First-principles data

Sc$_{4}$InAl$_{3}$N$_{8}$ [#160]
functional: r²SCAN
volume of the conventional unit cell (hexagonal axes): 497.4 Å³
number of atoms in the cell: 48
volume per atom: 10.36 Å³

Sr$_{2}$LuWO$_{6}$ [#12]
functional: r²SCAN
volume of the conventional unit cell: 271.7 Å³
number of atoms in the cell: 20
volume per atom: 13.58 Å³

RbGe3As3 [Pnma]
functional: HSE06
volume of the conventional unit cell: 793.2 Å³
number of atoms in the cell: 28

CuPt$_{3}$CrS$_{5}$ [#44]
functional: r²SCAN+rVV10
volume of the conventional unit cell (Z = 2): 368.6 Å³

Na4OBr2 [I4/mmm]
functional: HSE06
volume of the conventional unit cell (Z = 2): 304.8 Å³
volume per atom: 21.77 Å³

BaSrHf2O6 [Amm2]
functional: MACE-MPA-0 (machine-learned potential)
volume of the conventional unit cell: 289.9 Å³
number of atoms in the cell: 20

Pt$_{2}$GeSi [#26]
functional: PET-OMAD-S (machine-learned potential)
volume of the conventional unit cell: 124.1 Å³
number of formula units Z: 2

USc$_{2}$Hf$_{2}$Pt$_{5}$ [#63]
functional: r²SCAN
volume of the conventional unit cell: 773.6 Å³
number of formula units Z: 4

GeSi$_{3}$ [#160]
functional: PET-OMat-S (machine-learned potential)
volume of the conventional unit cell (hexagonal axes, 12 atoms): 253.6 Å³

In2GaAlN4 [I-4]
functional: PET-MAD-S 1.6 (machine-learned potential)
volume of the conventional unit cell: 208.4 Å³
number of atoms in the cell: 16

Na$_{2}$TeO$_{3}$ [#28]
functional: PET-OMAD-S (machine-learned potential)
volume of the conventional unit cell (12 atoms): 187.7 Å³

VHfCN [#160]
functional: GGA-PBE
volume of the conventional unit cell (hexagonal axes): 126.2 Å³
number of atoms in the cell: 12
volume per atom: 10.51 Å³

Re$_{3}$Fe$_{2}$B [#194]
functional: r²SCAN
volume of the conventional unit cell (12 atoms): 151.0 Å³
volume per atom: 12.58 Å³

RbTbSe$_{2}$ [#166]
functional: r²SCANh
volume of the conventional unit cell (hexagonal axes, Z = 3): 369.6 Å³

Ni$_{2}$SnO$_{5}$ [#164]
functional: r²SCAN+U+rVV10
volume of the conventional unit cell: 88.08 Å³
number of atoms in the cell: 8

Hf$_{2}$N$_{2}$S [#71]
functional: revPBE
volume of the conventional unit cell (Z = 2): 170.4 Å³
volume per atom: 17.04 Å³

Mg$_{2}$Si [#225]
functional: r²SCAN
volume of the conventional unit cell (12 atoms): 253.4 Å³

Y$_{5}$Rh$_{2}$Ga [#140]
functional: r²SCAN
volume of the conventional unit cell: 782.4 Å³
number of atoms in the cell: 32

Ga-III [#139]
functional: r²SCAN
volume of the conventional unit cell (2 atoms): 35.69 Å³

LiAgSO4 [I-4]
functional: r²SCAN
volume of the conventional unit cell (Z = 2): 194.7 Å³

Co$_{2}$PI [#166]
functional: MACE-MPA-0 (machine-learned potential)
volume of the conventional unit cell (hexagonal axes, Z = 3): 195.1 Å³
volume per atom: 16.26 Å³

rutile MgF$_{2}$ [#136]
functional: rev-vdW-DF2
volume of the conventional unit cell (6 atoms): 66.84 Å³
volume per atom: 11.14 Å³

ZrTi$_{3}$S$_{8}$ [#166]
functional: PET-OMat-S (machine-learned potential)
volume of the conventional unit cell (hexagonal axes, 36 atoms): 748.5 Å³

SO$_{2}$ [#26]
functional: rVV10
remark: doubtful: two programs disagree under rVV10
volume of the conventional unit cell: 333.0 Å³
number of formula units Z: 8
volume per atom: 13.88 Å³